First-principles data

With MACE-MPA-0 (machine-learned potential), we obtain for SbAl₆P₇ in R3m a unit-cell volume (hexagonal axes) of 915.9 Å³ and a number of atoms in the cell of 42.
With r²SCAN+rVV10, we obtain for RbBCl4 in I41/a a unit-cell volume (24 atoms) of 635.3 Å³.
Calculations on AlHF₂ in Ima2 with r²SCAN yield a unit-cell volume (Z = 4) of 171.5 Å³ and a volume per atom of 10.72 Å³.
Calculations on BeZn₃Se₄ in P4̄3m with PET-MAD-S 1.6 (machine-learned potential) yield a unit-cell volume (8 atoms) of 169.8 Å³ and a volume per atom of 21.23 Å³.
Calculations on Y₂₅Al₆Zr₃N₂₄ in P3̄m1 with r²SCAN yield a unit-cell volume (58 atoms) of 897.8 Å³.
Calculations on LaGeAl₃ in I4mm with HSE06 yield a unit-cell volume of 206.5 Å³ and a number of atoms in the cell of 10.
With PET-OMAD-S (machine-learned potential), we obtain for Ti₄BN₃ in R3̄m a unit-cell volume (hexagonal axes) of 232.9 Å³ and a number of formula units Z of 3.
With HSE06, we obtain for Sr₅CaO₆ in C2/m a unit-cell volume of 399.9 Å³ and a number of atoms in the cell of 24.
Calculations on CaBe₂Ge₂ in P4/nmm with PET-OMAD-S (machine-learned potential) yield a unit-cell volume (10 atoms) of 155.0 Å³.
Calculations on Ti₂W₂CN in I4̄m2 with r²SCAN yield a unit-cell volume (12 atoms) of 149.1 Å³.
With BEEF-vdW, we obtain for IrNi3Pt6Al2 in P3m1 a unit-cell volume (Z = 1) of 174.6 Å³.
With r²SCAN, we obtain for TbZn₂Ga₂ in I4/mmm a unit-cell volume of 179.1 Å³ and a number of atoms in the cell of 10.
Calculations on CaZn₃Sb₃ in P6₃/m with r²SCAN+rVV10 yield a unit-cell volume of 405.3 Å³ and a number of formula units Z of 2.
With r²SCAN, we obtain for PtSi4 in Ccce a unit-cell volume (Z = 4) of 305.9 Å³ and a volume per atom of 15.29 Å³.
With r²SCAN, we obtain for LaIrZn₁₁ in C2/m a unit-cell volume (26 atoms) of 410.0 Å³.
With GGA-PBE, we obtain for Ca2AuBi in Cmcm a unit-cell volume (Z = 4) of 451.5 Å³.
With r²SCAN+D3(BJ)-ATM, we obtain for Nb₂SeS in P6̄m2 a unit-cell volume (4 atoms) of 66.14 Å³ and a volume per atom of 16.54 Å³.
Calculations on CsCu₂ScBr₆ in P1̄ with r²SCAN+rVV10 yield a unit-cell volume of 301.3 Å³ and a number of formula units Z of 1.
Calculations on BaSr₂As₂ in P3̄m1 with GGA-PBEsol yield a unit-cell volume of 174.8 Å³, a number of atoms in the cell of 5 and a volume per atom of 34.96 Å³.
Calculations on NaCu₃Zn₂Sn₂Se₈ in P4̄ with r²SCAN+rVV10 yield a unit-cell volume (Z = 1) of 383.8 Å³.
Calculations on CdBi₂O₄ in C2/m with MACE-MPA-0 (machine-learned potential) yield a unit-cell volume of 238.1 Å³ and a number of atoms in the cell of 14.
With rev-vdW-DF2, we obtain for BaCrO₄ in Pnma a unit-cell volume (24 atoms) of 367.7 Å³.
With GGA-PBEsol, we obtain for Ni8In2Sb in C2/m a unit-cell volume (Z = 2) of 290.0 Å³.
With MACE-MPA-0 (machine-learned potential), we obtain for ScCuS₂ in P3m1 a unit-cell volume (4 atoms) of 73.51 Å³.